DFT results

According to HSE06, Mg₃MnTe₄ in P4̄m2 has a high-frequency dielectric constant ε∞ of 5.23, a refractive index n of 2.29, a linear birefringence of 0.013, a R (below Eg) of 0.153 and an electronic contribution to the polarizability of 36.6 Å³ per formula unit.
At the r2SCAN level, La₂InGa₂ in P4/mbm shows an average La Bader charge of 1.31 e, an average In Bader charge of -0.63 e and an average Ga Bader charge of -0.99 e.
According to r2SCAN+U, NaCrVO₅ in C2/c has an avg. spin mag. moment per Cr (own + induced) of 2 μB.
According to HSE06 + spin-orbit coupling, valence-band holes in CuGaGeS₄ in I4̄ has a thermoelectric power at 900 K and a carrier density of 1e+18 cm⁻³ of 798 uV/K, a thermoelectric power at 900 K and a carrier density of 1e+19 cm⁻³ of 600 uV/K, a thermoelectric power at 900 K and a carrier density of 1e+20 cm⁻³ of 402 uV/K and a thermoelectric power at 900 K and a carrier density of 1e+21 cm⁻³ of 210 uV/K.
At the r2SCAN+U level, the inner-shell 2p3/2 electrons of V atoms in CaV₄O₉ in P4/n shows a BE relative to the VBM of 516.81 eV.
At the r2SCAN level, Co₂Ni₉Ga in P4/mmm shows a Ga NQCC (absolute value) of 0.526 MHz and a highest pure quadrupole resonance frequency of gallium of 0.263 MHz.
According to PBEsol, MgSc₂Zr in P4/mmm (remark: without LO-TO splitting) has a highest phonon wavenumber at q = 0 (without LO–TO splitting) of 242 cm^-1.
At the r2SCAN level, Rb₂ZnCl₂F₂ in I4/mmm shows an E above hull of 50 meV per atom, a cohesive energy of 3.41 eV atom⁻¹ and a crystallographic density Dx of 3.79 g/cm³.